Simulation summary

CaB$_2$C$_2$ [I4/mcm] by DD-r2SCANH → calculated VBM–CBM gap 0.98 eV
BaUS$_3$ [Imma] by hybrid DFT (HSE06) → calculated VBM–CBM gap 2.08 eV
Mg$_5$Mo$_6$O$_{15}$ [I$\bar{4}$m2] by hybrid DFT (HSE06) → calculated VBM–CBM gap 0.56 eV
Pt2AgB [Cmcm] by DFT (r2SCAN) → calculated VBM–CBM gap 0.00 eV